Computed values

Task: estimate the r2SCAN result for ZrNbAlC (space group P63mc).
Answer: orbital-resolved DOS at E_F for Zr 4d (eV⁻¹ per Zr atom) 0.51, orbital-resolved DOS at E_F for Nb 4d (eV⁻¹ per Nb atom) 0.51, orbital-resolved DOS at E_F for Al 3p (eV⁻¹ per Al atom) 0.14 and orbital-resolved DOS at E_F for C 2p (eV⁻¹ per C atom) 0.043

Task: estimate the r2SCAN result for YB12 (yttrium dodecaboride) (space group No. 225).
Answer: phonon contribution to the Helmholtz free energy (T = 50 K) 116 meV atom⁻¹, phonon contribution to the Helmholtz free energy (T = 100 K) 116 meV atom⁻¹, phonon contribution to the Helmholtz free energy (T = 200 K) 113 meV atom⁻¹, phonon contribution to the Helmholtz free energy (T = 298 K) 107 meV atom⁻¹, phonon contribution to the Helmholtz free energy (T = 600 K) 61 meV atom⁻¹ and phonon contribution to the Helmholtz free energy (T = 1000 K) -47 meV atom⁻¹

Q: What does PBEsol give for Ca4PBr5 (space group No. 12)?
A: The lowest optical-branch frequency at the BZ center (negative for an imaginary mode) is 41.98 1/cm, the average ε_∞ is 4.031 and the polarization-averaged long-wavelength refractive index is 2.008.

Task: estimate the r2SCAN result for Na2Cu2TeSe (space group P-6m2).
Answer: sodium electric field gradient (V_zz) -0.061 ×10²¹ V/m², asymmetry parameter of the electric field gradient at Na 0.00, Na NQCC (absolute value) 0.154 MHz, highest nuclear quadrupole resonance frequency of sodium 0.077 MHz, tellurium electric field gradient (V_zz) -4.54 ×10²¹ V/m² and asymmetry parameter of the electric field gradient at Te 0.00

Q: What does HSEsol give for Al2LuN3 (space group No. 44)?
A: The average volume per atom is 12.1 A^3/atom.

Task: estimate the PBEsol result for a Te substitutional on P (Te_P) in In3AgP2Se2 (space group No. 115) (1 in 8).
Answer: substitution energy E_sub 0.64 eV

Q: What does r2SCAN give for Au5Ca4Ba (space group No. 123)?
A: The ε″ (interband, 0.5 eV) is 52, the ε″ (interband, 0.75 eV) is 24, the ε″ (interband, 1 eV) is 12, the ε″ (interband, 1.25 eV) is 7.4, the ε″ (interband, 1.5 eV) is 4.8 and the ε″ (interband, 2 eV) is 3.7.

Q: What does r2SCAN give for the (110) surface plane of A15 AuV3 (outermost layer half a plane of Au, subsurface V)?
A: The electron work function is 4.22 eV.

Task: estimate the r2SCAN result for CeCo4B4-type erbium rhodium boride.
Answer: reflection dip wavelength λ_dip 500 nm and dip reflectance 48 %

Q: What does r2SCAN+U+rVV10 shifted to the HSE06 gap give for FeCs2Cl4 (space group No. 139)?
A: The optical absorption edge at 1 μm⁻¹ (direct transitions only) is 4.96 eV, the calculated onset–gap separation (E_onset − E_gap) is 0.94 eV, the optical absorption edge at 10 μm⁻¹ (direct transitions only) is 5.00 eV, the optical absorption coefficient for vertical transitions at a wavelength of 589 nm is 0.00 per μm and the theoretical maximum power conversion efficiency of a 0.5 μm thick solar cell from direct absorption is 0.0 %.

Task: estimate the r2SCAN+SOC result for conduction electrons in Ta2Zn3O8 (space group No. 15).
Answer: Seebeck coefficient S at T = 900 K and doping concentration 1e+18 cm⁻³ -704 μV/K, Seebeck coefficient S at T = 900 K and doping concentration 1e+19 cm⁻³ -506 μV/K, Seebeck coefficient S at T = 900 K and doping concentration 1e+20 cm⁻³ -314 μV/K and Seebeck coefficient S at T = 900 K and doping concentration 1e+21 cm⁻³ -147 μV/K

Q: What does r2SCAN shifted to the HSE06 gap give for PdLiCsF6 (space group No. 149)?
A: The n_⊥c (λ = 589 nm) is 1.60 and the index of refraction along c at a wavelength of 589 nm is 1.59.

Task: estimate the r2SCAN+rVV10 result for PuZnKSe3 (space group No. 63).
Answer: Pu spin moment magnitude (with SOC) 4.66 μB and net spin moment with SOC 4.86 μB per formula unit

Task: estimate the r2SCAN+U result for CuPO3F (copper monofluorophosphate) (space group No. 14).
Answer: rigidity modulus 21 GPa and modulus of elasticity in tension 50 GPa

Task: estimate the r2SCAN+rVV10 result for AgP15 (space group No. 2) (at 300 K).
Answer: grain-interior phonon thermal conductivity parallel to a at 100 nm grain size 1.6 W/m·K, lattice thermal conductivity along the b axis within a single 100 nm grain 3.3 W/m·K and lattice thermal conductivity along the c axis within a single 100 nm grain 0.94 W/m·K

Q: What does r2SCAN give for FeY2B6 (space group No. 55)?
A: The intensity reflection coefficient at 450 nm is 45 %, the intensity reflection coefficient at 550 nm is 46 %, the intensity reflection coefficient at 633 nm is 48 % and the intensity reflection coefficient at 650 nm is 48 %.

Q: What does r2SCAN give for SrGe7P12 (space group No. 148) (remark: without LO-TO splitting)?
A: The highest optical phonon frequency at Γ is 439 1/cm.

Q: What does r2SCAN give for GaCuIrTi (space group No. 216)?
A: The reflection dip wavelength λ_dip is 400 nm and the dip reflectance is 42 %.

Task: estimate the r2SCAN result for Pd4Rh2W (space group No. 12).
Answer: Drude plasma frequency 3.89 eV, Fermi velocity v_F (rms) 3.58 ×10⁵ m/s, interconnect figure of merit ρλ 12.8 ×10⁻¹⁶ Ω m², ω_p,min 3.68 eV, highest plasma frequency ω_p in any direction 4.03 eV and ρ × λ (best axis) 12.6 ×10⁻¹⁶ Ω m²

Q: What does r2SCAN+rVV10 give for Cmmm Nb5B6(010) on P63/mmc InGaO3(10-10) (remark: this method failed a lab check: work of separation)?
A: The work of separation is 2.58 J/m^2.

Q: What does r2SCAN+SOC give for Ga2Ni2Mn (space group No. 164)?
A: The spin magnetization μ₀M is 0.68 T.

Task: estimate the PBEsol+DMFT at 600 K with a fixed double counting result for Ni5Co2Li (space group No. 42).
Answer: magnetic-ion character at the poorer band edge in DMFT, set to 0 if gapless or if a wide band determines the gap 0.00 % and DMFT average long-lived local moment per Co atom 1.00 μB

Q: What does PBEsol give for CrNb8 (space group No. 139)?
A: The lowest optical-branch frequency at the BZ center (negative for an imaginary mode) is 107.9 1/cm.

Task: estimate the HSE06 result for BiMn2Te (space group No. 187).
Answer: highest spin moment of any atom 4.210 μB